Computed values

trigonal IrGe₄(101̄1) on cubic TaN(100)
functional: r2SCAN+rVV10
ideal work of separation: 2.06 J/m2
closest atomic contact across the interface: 2.47 Å
ΔΦ (film relative to the substrate): 1.58 eV

cubic MgAl₂O₄(111) on columbite-type MgNb₂O₆(100)
functional: r2SCAN+rVV10
ideal work of separation: 3.60 J/m2
closest atomic contact across the interface: 1.87 Å
potential step due to the interface dipole: 0.33 eV

cubic HfO₂(111) on cubic BaZrO₃(100)
functional: r2SCAN+rVV10
ideal work of separation: 1.61 J/m2
closest atomic contact across the interface: 2.02 Å
potential step due to the interface dipole: 1.38 eV

face-centered cubic Pt(111) on CrB-type TaB(111)
functional: r2SCAN+rVV10
ideal work of separation: 5.00 J/m2
closest atomic contact across the interface: 2.08 Å
ΔΦ (film relative to the substrate): 1.45 eV

Cd(0001) bonded to CeO₂(111)
functional: r2SCAN+rVV10
remark: this method failed a lab check: a work of adhesion's change between two substrates
ideal work of separation: 0.79 J/m2
work of adhesion (capped at twice the metal surface energy): 0.79 J/m2
contact angle (CA): 45 deg

cubic LaSe(100) on face-centered cubic Pd(100)
functional: r2SCAN+rVV10
ideal work of separation: 3.01 J/m2
closest atomic contact across the interface: 2.52 Å
ΔΦ (film relative to the substrate): -2.98 eV

cubic Pd₃Sn(111) on hexagonal AlN(112̄0)
functional: r2SCAN+rVV10
remark: this method failed a lab check: work of separation
ideal work of separation: 1.78 J/m2

hexagonal HfB₂(101̄1) on monoclinic ScNbO₄(010)
functional: r2SCAN+rVV10
remark: this method failed a lab check: work of separation
ideal work of separation: 1.46 J/m2

F-43m TiPtGe(100) on Fdd2 Ba3P4(110)
functional: r2SCAN+rVV10
ideal work of separation: 1.49 J/m2
closest atomic contact across the interface: 2.34 Å

Ni(001) on Ca-ended CaZrO3(010) (orthorhombic perovskite structure)
functional: r2SCAN+rVV10
remark: this method failed a lab check: a work of adhesion's change between two substrates
ideal work of separation: 1.53 J/m2
work of adhesion (capped at twice the metal surface energy): 1.53 J/m2
contact angle (CA): 118 deg

cubic KHgF₃(110) on cubic ZnSe(110)
functional: r2SCAN+rVV10
ideal work of separation: 0.94 J/m2
closest atomic contact across the interface: 1.91 Å
potential step due to the interface dipole: -0.94 eV

cubic Pd₁₃Te₃(100) on body-centered cubic W(100), coincidence cell 2
functional: r2SCAN+rVV10
ideal work of separation: 5.15 J/m2
closest atomic contact across the interface: 2.65 Å
ΔΦ (film relative to the substrate): 0.244 eV

cubic Si(110) on monoclinic SrNb₂O₆(010)
functional: r2SCAN+rVV10
ideal work of separation: 1.33 J/m2
closest atomic contact across the interface: 1.70 Å
potential step due to the interface dipole: 1.62 eV

orthorhombic PtSi(101) on cubic ZrRu(110)
functional: r2SCAN+rVV10
ideal work of separation: 3.76 J/m2
closest atomic contact across the interface: 2.40 Å
ΔΦ (film relative to the substrate): 0.84 eV

face-centered cubic Au(100) on orthorhombic BaZnOS(010)
functional: r2SCAN+rVV10
remark: this method failed a lab check: work of separation
ideal work of separation: 0.876 J/m2

I4/mcm SrS2(112) on Pnma LaYO3(100)
functional: r2SCAN+rVV10
ideal work of separation: 1.45 J/m2
closest atomic contact across the interface: 2.32 Å
potential step due to the interface dipole: -0.345 eV

Fm-3m Au(111) on P21/m ZrSe3(001)
functional: r2SCAN+rVV10
remark: this method failed a lab check: work of separation
ideal work of separation: 0.734 J/m2

Ru(0001) bonded to HfGeO₄(001)
functional: r2SCAN+rVV10
remark: this method failed a lab check: a work of adhesion's change between two substrates
ideal work of separation: 1.70 J/m2
work of adhesion (capped at twice the metal surface energy): 1.70 J/m2
contact angle (CA): 118 deg

Zn(0001) bonded to MoN-terminated MoN(112̄0)
functional: r2SCAN+rVV10
ideal work of separation: 2.02 J/m2
work of adhesion (capped at twice the metal surface energy): 1.15 J/m2
contact angle (CA): 0 deg
interface distance d_int: 2.17 Å

Fd-3m Ge(110) on P-4m2 InGaP2(112) [zincblende (110)], fit 2
functional: r2SCAN+rVV10
work of separation W_sep: 2.15 J/m2
minimum atom–atom separation across the interface: 2.36 Å
interface dipole barrier: 0.14 eV

Fm-3m TiC(100) on I4/mmm Sr4P2O(001)
functional: r2SCAN+rVV10
remark: this method failed a lab check: work of separation
ideal work of separation: 0.74 J/m2

Fe(110) on Pd2Si(0001) (Fe2P structure)
functional: r2SCAN+rVV10
ideal work of separation: 3.50 J/m2
work of adhesion (capped at twice the metal surface energy): 3.50 J/m2
contact angle (CA): 77 deg
interface distance d_int: 1.96 Å

PbFCl-type LaSF(001) on cubic GaAs(100)
functional: r2SCAN+rVV10
ideal work of separation: 0.944 J/m2
closest atomic contact across the interface: 2.62 Å
potential step due to the interface dipole: -0.278 eV

hexagonal MoC(101̄0) on tetragonal ZrAl₃(001)
functional: r2SCAN+rVV10
ideal work of separation: 4.62 J/m2
closest atomic contact across the interface: 2.15 Å
ΔΦ (film relative to the substrate): 1.28 eV